When AsBi3O12W2 (P1) is calculated with AMSET without the carriers' screening of phonons (r²SCAN's bands fitted to HSE06's, with spin-orbit coupling), the mobility of electrons at 900 K by AMSET is 1 cm²/(V s), the peak power factor with electrons at 900 K by AMSET is 2.6 μW/(cm K²), the Seebeck coefficient with 10¹⁹ electrons per cm³ at 900 K by AMSET is -460 μV/K, the peak figure of merit with electrons at 900 K for an assumed lattice is 0.18, the mobility of electrons at 900 K by AMSET along the second-best axis is 2 cm²/(V s) and the rate at which polar phonons scatter electrons in the pure crystal at 900 K is 952.3 per ps.